DFT results

- Cu5AuSn2 in Amm2: revTPSS volume of the conventional unit cell 233.3 Å³, number of atoms in the cell 16
- hashemite (BaCrO4): r2SCAN meta-GGA volume of the conventional unit cell 372.7 Å³, number of atoms in the cell 24
- ZrSi2Ge3 in P3m1: r2SCAN meta-GGA volume of the unit cell 284.8 Å³, number of atoms in the cell 12
- AgCdBr4 in P2/m: r²SCAN+rVV10 unit-cell volume 168.0 Å³, number of atoms in the cell 6
- Ta2ZnGa3 in R-3m: r2SCAN meta-GGA unit cell volume (hexagonal axes) 270.0 Å³, number of formula units Z 3, volume per atom 15.00 Å³
- CaYIrRh3 in R3m: PET-OMAD-S (machine-learned potential) unit-cell volume (hexagonal axes) 309.8 Å³, number of formula units Z 3
- Zr5AgHg2 in P-4m2: r2SCAN meta-GGA unit cell volume 170.1 Å³, number of atoms in the cell 8
- Zr6MnRu3Al2O2 in R-3m: DFT (PBEsol) unit cell volume (hexagonal axes) 1269 Å³, number of formula units Z 6
- GeBiSbTe4 in I-4m2: WC cell volume V (14 atoms) 450.8 Å³
- ordered In0.6Al0.4N in R3m: DFT (PBE) volume of the conventional unit cell (hexagonal axes) 414.2 Å³, number of atoms in the cell 30, volume per atom 13.81 Å³
- La2Ge3 in P-1: r2SCAN meta-GGA cell volume V 504.0 Å³, number of atoms in the cell 20
- hexagonal InGaO3 in P63/mmc: r²SCAN+rVV10 unit-cell volume (10 atoms) 114.2 Å³, volume per atom 11.42 Å³
- L12 TaCo3 in Pm-3m: r2SCAN meta-GGA cell volume 46.66 Å³, number of formula units Z 1, volume per atom 11.66 Å³
- ScRu2RhB2 in Cmmm: DFT (PBEsol) cell volume (12 atoms) 148.4 Å³
- C14 TiCr2: r2SCAN meta-GGA cell volume 159.1 Å³, number of formula units Z 4
- SnZn3Se2Te2 in Amm2: r2SCAN meta-GGA unit cell volume 439.5 Å³, number of atoms in the cell 16
- rhombohedral LaNiO3: r²SCAN+U volume of the unit cell (hexagonal axes) 341.7 Å³, number of atoms in the cell 30
- CdGeSe in P3m1: rev-vdW-DF2 unit cell volume (3 atoms) 70.30 Å³, volume per atom 23.43 Å³
- MoVC2 in P-3m1: LAK unit-cell volume (4 atoms) 40.63 Å³, volume per atom 10.16 Å³
- Sc4CN3 in Pm-3m: TPSS unit cell volume 94.47 Å³, number of atoms in the cell 8, volume per atom 11.81 Å³
- Mg3Ag2Ga9 in Immm: r2SCAN meta-GGA unit cell volume (Z = 2) 503.4 Å³
- 3R-MoTe2: rVV10 unit cell volume (hexagonal axes) 241.0 Å³, number of formula units Z 3
- NaCuB2Te4 in I422: PET-OMat-S (machine-learned potential) unit cell volume 359.7 Å³, number of formula units Z 2
- ScPb2TaO6 in Amm2: DFT (PBEsol) unit cell volume (Z = 2) 272.6 Å³